r²SCAN+rVV10 predicts that the 119Sn Mössbauer spectrum of CdSn2F6 (P-1) has an average isomer shift relative to CaSnO3 or SnO2 of 3.22 mm/s.